Simulation summary

1. Pd₄Sc₃ (R3̄, no. 148): r2SCAN meta-GGA R at λ = 450 nm 41 %, R at λ = 550 nm 42 %, R at λ = 633 nm 45 %, R at λ = 650 nm 47 %
2. TiInPdTe₃ (P2₁/m, no. 11): r2SCAN+rVV10 R at λ = 450 nm 46 %, R at λ = 550 nm 48 %, R at λ = 633 nm 48 %, R at λ = 650 nm 48 %
3. As3Se2 (R-3m): r2SCAN+rVV10 R at λ = 450 nm 51 %, R at λ = 550 nm 47 %, R at λ = 633 nm 41 %, R at λ = 650 nm 40 %
4. Mg₃CaGe₂ (C2/m, no. 12): r2SCAN meta-GGA R at λ = 450 nm 55 %, R at λ = 550 nm 56 %, R at λ = 633 nm 53 %, R at λ = 650 nm 53 %
5. ZrZnAl4 (Cmmm): r2SCAN meta-GGA R at λ = 450 nm 68 %, R at λ = 550 nm 65 %, R at λ = 633 nm 65 %, R at λ = 650 nm 65 %
6. PtPd₂Sb₄ (C2/m, no. 12): r2SCAN meta-GGA R at λ = 450 nm 63 %, R at λ = 550 nm 63 %, R at λ = 633 nm 63 %, R at λ = 650 nm 63 %
7. Al₃RhZr₂ (P6₃/mmc, no. 194): r2SCAN meta-GGA R at λ = 450 nm 46 %, R at λ = 550 nm 51 %, R at λ = 633 nm 52 %, R at λ = 650 nm 53 %
8. Y₃La₄CaSe₈ (R3̄m, no. 166): r2SCAN+rVV10 R at λ = 450 nm 10 %, R at λ = 550 nm 30 %, R at λ = 633 nm 39 %, R at λ = 650 nm 44 %
9. Al₄PtCaGe₂ (R3̄m, no. 166): r2SCAN meta-GGA R at λ = 450 nm 46 %, R at λ = 550 nm 41 %, R at λ = 633 nm 39 %, R at λ = 650 nm 41 %
10. NiScAs₂ (P4/nmm, no. 129): r2SCAN meta-GGA R at λ = 450 nm 53 %, R at λ = 550 nm 52 %, R at λ = 633 nm 58 %, R at λ = 650 nm 58 %
11. Zn₁₅Ru (P6̄m2, no. 187): r2SCAN meta-GGA R at λ = 450 nm 68 %, R at λ = 550 nm 64 %, R at λ = 633 nm 57 %, R at λ = 650 nm 56 %
12. Nb₈Sr₇BaO₂₄ (Pm3̄m, no. 221): r2SCAN meta-GGA R at λ = 450 nm 6 %, R at λ = 550 nm 16 %, R at λ = 633 nm 83 %, R at λ = 650 nm 85 %
13. GaTi₃C (Cmcm, no. 63): r2SCAN meta-GGA R at λ = 450 nm 45 %, R at λ = 550 nm 48 %, R at λ = 633 nm 49 %, R at λ = 650 nm 49 %
14. Sc6Zn2ON (Fm-3m): r2SCAN meta-GGA R at λ = 450 nm 53 %, R at λ = 550 nm 54 %, R at λ = 633 nm 51 %, R at λ = 650 nm 53 %
15. filled skutterudite Pt₄ThGe₁₂: r2SCAN meta-GGA R at λ = 450 nm 55 %, R at λ = 550 nm 50 %, R at λ = 633 nm 53 %, R at λ = 650 nm 53 %
16. Ni₂Mg₃Ge (Fd3̄m, no. 227): r2SCAN meta-GGA R at λ = 450 nm 59 %, R at λ = 550 nm 62 %, R at λ = 633 nm 66 %, R at λ = 650 nm 67 %
17. In₂PtY₅ (Pbam, no. 55): r2SCAN meta-GGA R at λ = 450 nm 41 %, R at λ = 550 nm 52 %, R at λ = 633 nm 57 %, R at λ = 650 nm 57 %
18. Y₃SbAs₂ (Immm, no. 71): r2SCAN+rVV10 R at λ = 450 nm 37 %, R at λ = 550 nm 37 %, R at λ = 633 nm 37 %, R at λ = 650 nm 37 %
19. MnW₅ (Cmmm, no. 65): r2SCAN meta-GGA R at λ = 450 nm 53 %, R at λ = 550 nm 57 %, R at λ = 633 nm 61 %, R at λ = 650 nm 62 %
20. RuNiSc₆ (I4/mmm, no. 139): r2SCAN meta-GGA R at λ = 450 nm 44 %, R at λ = 550 nm 42 %, R at λ = 633 nm 47 %, R at λ = 650 nm 47 %
21. Zn₇Ni₃ (C2/m, no. 12): r2SCAN meta-GGA R at λ = 450 nm 48 %, R at λ = 550 nm 43 %, R at λ = 633 nm 46 %, R at λ = 650 nm 49 %
22. Heusler AlMnIr₂: r2SCAN meta-GGA R at λ = 450 nm 49 %, R at λ = 550 nm 49 %, R at λ = 633 nm 50 %, R at λ = 650 nm 50 %
23. Al₂CuW (Cmmm, no. 65): r2SCAN meta-GGA R at λ = 450 nm 47 %, R at λ = 550 nm 49 %, R at λ = 633 nm 48 %, R at λ = 650 nm 49 %
24. Hf4ON (P21/c): r2SCAN meta-GGA R at λ = 450 nm 41 %, R at λ = 550 nm 43 %, R at λ = 633 nm 45 %, R at λ = 650 nm 46 %
25. SnTaTiC (P6̄m2, no. 187): r2SCAN meta-GGA R at λ = 450 nm 48 %, R at λ = 550 nm 43 %, R at λ = 633 nm 47 %, R at λ = 650 nm 48 %
26. IrRu₅V₄ (C2/m, no. 12): r2SCAN meta-GGA R at λ = 450 nm 68 %, R at λ = 550 nm 65 %, R at λ = 633 nm 66 %, R at λ = 650 nm 66 %
27. Ga₂AuPd₂ (P4/mbm, no. 127): r2SCAN meta-GGA R at λ = 450 nm 55 %, R at λ = 550 nm 54 %, R at λ = 633 nm 50 %, R at λ = 650 nm 50 %
28. IrMnSrSi₂ (I4̄m2, no. 119): r2SCAN meta-GGA R at λ = 450 nm 41 %, R at λ = 550 nm 47 %, R at λ = 633 nm 45 %, R at λ = 650 nm 45 %
29. TaTi₃Sr₄O₁₂ (Im3̄m, no. 229): r2SCAN+U R at λ = 450 nm 13 %, R at λ = 550 nm 11 %, R at λ = 633 nm 9 %, R at λ = 650 nm 9 %
30. BiSn₄Au₃Sr₂ (P4̄m2, no. 115): r2SCAN meta-GGA R at λ = 450 nm 57 %, R at λ = 550 nm 57 %, R at λ = 633 nm 58 %, R at λ = 650 nm 58 %
31. Ga₄Ag₇Ca₃ (C2/m, no. 12): r2SCAN meta-GGA R at λ = 450 nm 65 %, R at λ = 550 nm 69 %, R at λ = 633 nm 71 %, R at λ = 650 nm 71 %
32. AlZr₈ (I4/mmm, no. 139): r2SCAN meta-GGA R at λ = 450 nm 53 %, R at λ = 550 nm 57 %, R at λ = 633 nm 59 %, R at λ = 650 nm 61 %